DFT results

Calculations on NaLuPd6O8 [Pm-3] with r2SCAN yield a PDOS(E$_{F}$) of lutetium 5d orbitals per eV per atom of Lu of 0.004, a PDOS(E$_{F}$) of lutetium 4f orbitals per eV per atom of Lu of 0.001, a PDOS(E$_{F}$) of palladium 4d orbitals per eV per atom of Pd of 0.29 and a PDOS(E$_{F}$) of oxygen 2p orbitals per eV per atom of O of 0.054.